{"formula": "Al3CrO6", "sg": "Pc", "xc": "r2SCAN+U", "centroid of the Al-projected phonon DOS [cm-1]": 422, "centroid of the Cr-projected phonon DOS [cm-1]": 349, "centroid of the O-projected phonon DOS [cm-1]": 531}
{"formula": "Cu2GeSe3", "sg": "Cc", "xc": "r²SCAN", "centroid of the Cu-projected phonon DOS [cm-1]": 122, "centroid of the Ge-projected phonon DOS [cm-1]": 181, "centroid of the Se-projected phonon DOS [cm-1]": 156}
{"formula": "AgZn2GaO4", "sg": "I-42m", "xc": "r²SCAN", "centroid of the Ag-projected phonon DOS [cm-1]": 81, "centroid of the Zn-projected phonon DOS [cm-1]": 173, "centroid of the Ga-projected phonon DOS [cm-1]": 247, "centroid of the O-projected phonon DOS [cm-1]": 447}
{"formula": "Hf2ZrNi4Bi4", "sg": "I-42m", "xc": "r²SCAN", "centroid of the Hf-projected phonon DOS [cm-1]": 122, "centroid of the Zr-projected phonon DOS [cm-1]": 173, "centroid of the Ni-projected phonon DOS [cm-1]": 193, "centroid of the Bi-projected phonon DOS [cm-1]": 105}
{"formula": "CuZnW2O8", "sg": "P1", "xc": "r²SCAN", "centroid of the Cu-projected phonon DOS [cm-1]": 193, "centroid of the Zn-projected phonon DOS [cm-1]": 168, "centroid of the W-projected phonon DOS [cm-1]": 194, "centroid of the O-projected phonon DOS [cm-1]": 476}
{"formula": "Mg3BN3", "sg": "P6_3/m", "xc": "r²SCAN", "centroid of the Mg-projected phonon DOS [cm-1]": 321, "centroid of the B-projected phonon DOS [cm-1]": 768, "centroid of the N-projected phonon DOS [cm-1]": 564}
{"formula": "Mg2SeBr2", "sg": "R-3m", "xc": "r2SCAN+rVV10", "centroid of the Mg-projected phonon DOS [cm-1]": 215, "centroid of the Se-projected phonon DOS [cm-1]": 138, "centroid of the Br-projected phonon DOS [cm-1]": 111}
{"formula": "Fr2TcCl6", "sg": "Fm-3m", "xc": "r2SCAN+rVV10", "centroid of the Fr-projected phonon DOS [cm-1]": 46, "centroid of the Tc-projected phonon DOS [cm-1]": 191, "centroid of the Cl-projected phonon DOS [cm-1]": 174}
{"formula": "Bi2OF4", "sg": "C2/c", "xc": "r2SCAN+rVV10", "centroid of the Bi-projected phonon DOS [cm-1]": 106, "centroid of the O-projected phonon DOS [cm-1]": 423, "centroid of the F-projected phonon DOS [cm-1]": 243}
{"formula": "tolbachite (CuCl2)", "xc": "r2SCAN+rVV10", "centroid of the Cu-projected phonon DOS [cm-1]": 156, "centroid of the Cl-projected phonon DOS [cm-1]": 188}
{"formula": "BaRu2O6", "sg": "P-31m", "xc": "r²SCAN", "centroid of the Ba-projected phonon DOS [cm-1]": 88, "centroid of the Ru-projected phonon DOS [cm-1]": 254, "centroid of the O-projected phonon DOS [cm-1]": 427}
{"formula": "ZrPdSi", "sg": "Pnma", "xc": "r²SCAN", "mean vibrational frequency [cm-1]": 212, "Debye characteristic temperature from the first moment of the phonon spectrum [K]": 407, "width of the largest phonon bandgap [cm-1]": 103, "ZPE [meV/atom]": 39.5, "isochoric specific heat capacity (298 K) [J/(g K)]": 0.300}
{"formula": "KLiPO3F·H2O", "sg": "P2_1/c", "xc": "r²SCAN", "centroid of the K-projected phonon DOS [cm-1]": 123, "centroid of the Li-projected phonon DOS [cm-1]": 435, "centroid of the H-projected phonon DOS [cm-1]": 1712, "centroid of the P-projected phonon DOS [cm-1]": 635, "centroid of the O-projected phonon DOS [cm-1]": 460, "centroid of the F-projected phonon DOS [cm-1]": 333}
{"formula": "ThCr2Si2-type BaZn2P2", "xc": "r²SCAN", "centroid of the Ba-projected phonon DOS [cm-1]": 70, "centroid of the Zn-projected phonon DOS [cm-1]": 133, "centroid of the P-projected phonon DOS [cm-1]": 241}
{"formula": "C6H12N6O10Zn", "sg": "P-1", "xc": "r2SCAN+rVV10", "centroid of the Zn-projected phonon DOS [cm-1]": 162, "centroid of the C-projected phonon DOS [cm-1]": 894, "centroid of the O-projected phonon DOS [cm-1]": 432, "centroid of the N-projected phonon DOS [cm-1]": 780, "centroid of the H-projected phonon DOS [cm-1]": 1688}
{"formula": "ordered SnSe0.5S0.5", "sg": "Pmn2_1", "xc": "r2SCAN+rVV10", "centroid of the Sn-projected phonon DOS [cm-1]": 92, "centroid of the Se-projected phonon DOS [cm-1]": 127, "centroid of the S-projected phonon DOS [cm-1]": 200}
{"formula": "ordered AuTe0.5S0.5", "sg": "Cm", "xc": "r2SCAN+rVV10", "mean vibrational frequency [cm-1]": 142, "Debye characteristic temperature from the first moment of the phonon spectrum [K]": 272, "width of the largest phonon bandgap [cm-1]": 70, "ZPE [meV/atom]": 26.4, "isochoric specific heat capacity (298 K) [J/(g K)]": 0.171}
{"formula": "La2ZnRhO6", "sg": "P21/c", "xc": "r²SCAN", "centroid of the La-projected phonon DOS [cm-1]": 123, "centroid of the Zn-projected phonon DOS [cm-1]": 181, "centroid of the Rh-projected phonon DOS [cm-1]": 254, "centroid of the O-projected phonon DOS [cm-1]": 377}
{"formula": "YAg3Ti4O12", "sg": "Im-3", "xc": "r²SCAN", "centroid of the Ag-projected phonon DOS [cm-1]": 134, "centroid of the Y-projected phonon DOS [cm-1]": 101, "centroid of the Ti-projected phonon DOS [cm-1]": 247, "centroid of the O-projected phonon DOS [cm-1]": 383}
{"formula": "RbNbO3", "sg": "P-1", "xc": "r²SCAN", "centroid of the Rb-projected phonon DOS [cm-1]": 78, "centroid of the Nb-projected phonon DOS [cm-1]": 253, "centroid of the O-projected phonon DOS [cm-1]": 420}
{"formula": "Li3BP2O8", "sg": "P-1", "xc": "r²SCAN", "centroid of the Li-projected phonon DOS [cm-1]": 371, "centroid of the B-projected phonon DOS [cm-1]": 837, "centroid of the P-projected phonon DOS [cm-1]": 653, "centroid of the O-projected phonon DOS [cm-1]": 548}
{"formula": "CrV2Se2S4", "sg": "Pc", "xc": "r2SCAN+rVV10", "centroid of the Cr-projected phonon DOS [cm-1]": 260, "centroid of the V-projected phonon DOS [cm-1]": 250, "centroid of the Se-projected phonon DOS [cm-1]": 165, "centroid of the S-projected phonon DOS [cm-1]": 270}
{"formula": "Sr2Zn2As3", "sg": "C2/m", "xc": "r²SCAN", "centroid of the Sr-projected phonon DOS [cm-1]": 114, "centroid of the Zn-projected phonon DOS [cm-1]": 127, "centroid of the As-projected phonon DOS [cm-1]": 148}
{"formula": "CsBiO2", "sg": "C2/c", "xc": "r²SCAN", "centroid of the Cs-projected phonon DOS [cm-1]": 64, "centroid of the Bi-projected phonon DOS [cm-1]": 105, "centroid of the O-projected phonon DOS [cm-1]": 342}
{"formula": "AgAuSe4", "sg": "P2/c", "xc": "r²SCAN", "centroid of the Ag-projected phonon DOS [cm-1]": 72, "centroid of the Au-projected phonon DOS [cm-1]": 106, "centroid of the Se-projected phonon DOS [cm-1]": 148}
{"formula": "Tm2Si2O7", "sg": "C2/m", "xc": "r²SCAN", "centroid of the Tm-projected phonon DOS [cm-1]": 142, "centroid of the Si-projected phonon DOS [cm-1]": 593, "centroid of the O-projected phonon DOS [cm-1]": 497}
{"formula": "La2CoHfO6", "sg": "P2_1/c", "xc": "r2SCAN+U", "centroid of the La-projected phonon DOS [cm-1]": 130, "centroid of the Co-projected phonon DOS [cm-1]": 202, "centroid of the Hf-projected phonon DOS [cm-1]": 166, "centroid of the O-projected phonon DOS [cm-1]": 383}
{"formula": "Ag4CdGe2S7", "sg": "Cc", "xc": "r²SCAN", "centroid of the Ag-projected phonon DOS [cm-1]": 66, "centroid of the Cd-projected phonon DOS [cm-1]": 92, "centroid of the Ge-projected phonon DOS [cm-1]": 202, "centroid of the S-projected phonon DOS [cm-1]": 250}
{"formula": "HfNF", "sg": "P2_1/c", "xc": "r²SCAN", "centroid of the Hf-projected phonon DOS [cm-1]": 164, "centroid of the N-projected phonon DOS [cm-1]": 588, "centroid of the F-projected phonon DOS [cm-1]": 267}
{"formula": "Y3ScO6", "sg": "Ia-3", "xc": "r²SCAN", "centroid of the Y-projected phonon DOS [cm-1]": 205, "centroid of the Sc-projected phonon DOS [cm-1]": 259, "centroid of the O-projected phonon DOS [cm-1]": 407}
{"formula": "CuCoPtS4", "sg": "Imma", "xc": "r²SCAN", "centroid of the Cu-projected phonon DOS [cm-1]": 133, "centroid of the Co-projected phonon DOS [cm-1]": 257, "centroid of the Pt-projected phonon DOS [cm-1]": 157, "centroid of the S-projected phonon DOS [cm-1]": 313}
{"formula": "BaCuAsS4", "sg": "I-4", "xc": "r2SCAN+rVV10", "centroid of the Ba-projected phonon DOS [cm-1]": 78, "centroid of the Cu-projected phonon DOS [cm-1]": 125, "centroid of the As-projected phonon DOS [cm-1]": 207, "centroid of the S-projected phonon DOS [cm-1]": 226}